DFT results

Q: What does r²SCAN give for RbUPuO6 in C2/m?
A: The calculated E_g^dir is 1.19 eV and the calculated band-gap energy (incl. SOC) is 1.02 eV.